Simulation summary

r²SCAN gives Sn₃Zn₃Ba (space group R-3m, #166) a color coordinate L* of 79, a CIE a* of 3, a CIE b* of -5 and a C* (CIELAB color) of 6.

r²SCAN predicts that AlGa₃PSb₃ (space group Cm, #8) (-1% equibiaxial strain in (010)) has an E(ε) − E(0) of 2.226 meV per atom and a direction-averaged in-plane stress σip (positive for tension) of -1.351 GPa.

r2SCAN+rVV10 gives Mo₂CrSe₄S₂ (space group Pc, #7) (T = 300 K) a size of cubic forces relative to harmonic forces in per cent for classical thermal motion of 13, a 4ph percentage of the scattering rate of heat-carrying modes of 3 and a coherence contribution to lattice thermal conductivity in percent of 1.

r²SCAN predicts that BaGa4Sb2O12 (space group I4/m) has a u_rms,∥c(Ba, 298 K) of 0.109 Å, a root-mean-square displacement of barium perpendicular to the c axis at 298 K of 0.104 Å, a u_rms,∥c(Ga, 298 K) of 0.056 Å, a root-mean-square displacement of gallium perpendicular to the c axis at 298 K of 0.067 Å, a u_rms,∥c(Sb, 298 K) of 0.049 Å and a root-mean-square displacement of antimony perpendicular to the c axis at 298 K of 0.060 Å.

r²SCAN gives Pt3In (space group I4/mmm) a minimum Pt–In interatomic distance of 2.82 Å and a NN Pt–Pt separation of 2.82 Å.

r²SCAN predicts that Bi₂Sr₆O₁₁ (space group P1, #1) has a maximum longitudinal piezoelectric stress coefficient of 0.20 C/m2, a longitudinal piezoelectric d constant maximised over direction of 2.1 pC/N, a max. shear d coefficient of 3.2 pC/N, a hydrostatic piezoelectric strain coefficient (magnitude) of 0.2 pC/N, a longitudinal g_max of 17.1 mV m/N and a square of the maximum thickness-mode electromechanical coupling factor of 0.2 %.

r2SCAN+rVV10 predicts that a Pm-3m YMg(110)/Fd-3m Ca₂Nb₂O₇(110) stack (remark: this method failed a lab check: work of separation) has an interface separation energy of 2.13 J m-2.

Experimentally, Ar (solid, Fm-3m) at ambient pressure has an exciton binding energy of 2.1 eV (Frenkel exciton, gap minus lowest exciton energy) and a refractive index of 1.291 (at 589 nm, 20 K). HSE06+BSE predicts that face-centered cubic Ar (external pressure of 1.5 GPa) has a binding energy E_bind of the lowest momentum-direct exciton of 1.898 eV, an excitation energy of the lowest-lying bright excitonic state of 8.627 eV and a n(589 nm) with excitonic effects of 1.490.

r2SCAN+rVV10 predicts that C₁₀H₃Cl₆NO (space group P2₁, #4) has a distance to the convex hull of 225 meV per atom, a cohesive energy of 4.87 eV atom⁻¹ and a D_calc of 1.88 g/cm3.

r²SCAN predicts that IrNiSb₂ (space group Pnnm, #58) has a shear modulus of 64 GPa and a tensile modulus of 170 GPa.

r2SCAN+rVV10 shifted to the HSE06 gap predicts that Zn4MnTe4Se (space group I-4) has a zero-frequency electronic refractive index of 2.67, an electronic contribution to the dielectric constant of 7.11, an index of refraction at 589 nm of 2.93, a Δn (long-wavelength limit) of 0.001, a Δn at 589 nm of 0.006 and a direct optical absorption onset E_onset at 1 μm⁻¹ of 2.47 eV.

r²SCAN gives La3Pd2Cu9 (space group Immm) a density of states at the Fermi level of 0.38 per eV per atom.

r²SCAN predicts that La4IrSn3 (space group Pmm2) has an electron occupation of the 5s subshell per tin atom of 1.3, a centre of gravity of the occupied Sn 5s states with respect to the Fermi energy of -7.37 eV, an electron occupation of the 5p subshell per tin atom of 2.8 and a centre of gravity of the occupied Sn 5p states with respect to the Fermi energy of -2.11 eV.

HSE06 gives CeLa₃Rb₄Se₈ (space group R-3m, #166) a calculated band-gap energy of 2.98 eV.

r²SCAN predicts that Al₆PdY₂Si₄ (space group R-3m, #166) has an elastic tensor component C11 of 166 GPa, an elastic tensor component C12 of 61.5 GPa, an elastic tensor component C13 of 50.5 GPa, an elastic tensor component C33 of 156 GPa, an elastic tensor component C44 of 53.1 GPa and an elastic tensor component C14 of 12.3 GPa.

r2SCAN+rVV10 gives a self-trapped electron in Bi₂Mg₂Sr (space group P-3m1, #164) (remark: no self-trapped carrier was found) an EST of 0.00 eV.

PBEsol+DMFT gives L12 Fe3Ga (space group Pm-3m) a largest lasting magnetic moment of any d shell in the paramagnetic regime of 1.651 μ_B and a maximum equal-time d-shell moment of 2.256 μ_B.

r2SCAN with HSE06 band edges gives Oᵢ in Sr₂GeO₄ (space group P2₁/c, #14) (defect formation energy minimized over growth conditions) a formation energy ΔEf with the Fermi level at the center of the bandgap of 2.07 eV.

r²SCAN predicts that GaCrTa (space group Imma, #74) (remark: The state that began with all its spins parallel has moments of quite other sizes, and lies 153 meV per spin above this order in r2SCAN, which is far less than in the model. So its spins don't follow the model, and none of these values can be relied on) has a critical temperature for antiferromagnetic order of 1160 K, a T_MFA of 1860 K, a Curie–Weiss θ of -1700 K, a magnon bandwidth of 531 meV, a highest magnon speed of 160 km/s and a min. magnon speed of 89 km/s.

r²SCAN predicts that TiCu₄Te₄ (space group I-42m, #121) (uniaxial strain ε = -0.75% along [110]) has a softest optical mode frequency at q = 0 (negative if unstable) of 63.57 cm^-1, a direction-averaged optical dielectric constant of 11.90 and a directionally averaged long-wavelength refractive index of 3.450.

r²SCAN predicts that AlAu₆Ge₂ (space group C2/m, #12) has a shear modulus of 15.7 GPa, a tensile modulus of 44.8 GPa, a Poisson's ratio σ of 0.42, a D_calc of 13.7 g/cm3, a bulk modulus −V(∂P/∂V) of 92.1 GPa and an AU of 2.9.

r²SCAN gives GaPdSr (space group P6₃/mmc, #194) a reflectivity at 450 nm of 61 %, a reflectivity at 550 nm of 64 %, a reflectivity at 633 nm of 60 % and a reflectivity at 650 nm of 60 %.

r2SCAN+rVV10 gives Im-3m Na(110) on R-3m CaGa2As2(11-20) (remark: this method failed a lab check: work of separation) an interface separation energy of 0.981 J m-2.

r²SCAN predicts that the Lu(Hf)–Liᵢ center in baddeleyite-type HfO₂ (remark: some electrons of Lu_Hf–Li_i(-1) may be the host's own) has a binding energy ((Lu(Hf)-Liᵢ)⁻¹ formed from Lu(Hf)⁻¹ + Liᵢ⁰, positive means attraction) of 0.15 eV.

r2SCAN + SOC predicts that electrons in La3AsS6 (space group Cmc21) has a peak relaxation-time-normalized power factor at 300 K of 8.7 ×10¹⁰ W/(m K² s), a peak relaxation-time-normalized power factor at 600 K of 12 ×10¹⁰ W/(m K² s) and a peak relaxation-time-normalized power factor at 900 K of 13 ×10¹⁰ W/(m K² s).

HSE06 gives Hf on Al's site in amorphous Al2SiO5 (remark: this method missed its lab check; a learned potential made the glass; HSE06 spreads holes too much in silica; only 2 of 6 sites gave a value) a standard deviation over sites of the vertical charge transition level above the VBM, charge +1 to 0 of 0.35 eV.

r²SCAN gives AgAuAl2Te4 (space group I-42m) a n (E ⊥ c) of 2.944 and a n (E ∥ c) of 3.049.

r2SCAN with HSE06 band edges predicts that Li(Sr) in Al₃Sr₃Ge₂SbO₁₄ (space group P321, #150) (remark: further charges may be stable) has a zero-phonon energy for electron capture at a centre of charge 0 of 3.76 eV, an E_rel (e⁻ capture at q = 0) of 1.24 eV, an average phonon energy for electron capture in charge state 0 of 60 meV, a Huang–Rhys factor S (lower bound, electron capture, q = 0) of 20.6, a classical barrier for nonradiative electron capture in the 0 charge state of 1.28 eV and a PL peak position for radiative electron capture by the 0 charge state of 2.52 eV.

r²SCAN gives ScZrFeCu (space group F-43m) a shear modulus of 43.6 GPa, a tensile modulus of 115 GPa, a Poisson's ratio σ of 0.31, a D_calc of 6.39 g/cm3, a bulk modulus −V(∂P/∂V) of 102 GPa and an AU of 0.01.

r²SCAN predicts that Li₄MgP₂ (space group P4₂/mnm, #136) has a softest optical mode frequency at q = 0 (negative if unstable) of -57.71 cm^-1.

r²SCAN gives Al₂Au₂Zn₂Sr (space group R-3m, #166) a D_calc of 7.680 g/cm3, a mean nearest-neighbour distance of 2.667 Å, a lattice constant a of 4.337 Å, a length of lattice vector c of 26.54 Å and an average distance from the Zn site to its 10 nearest neighbors of 2.833 Å.

r2SCAN+rVV10 gives PtY₈Sb₃Te₄ (space group R-3m, #166) a N(EF) including spin-orbit coupling of 0.48 per eV per atom.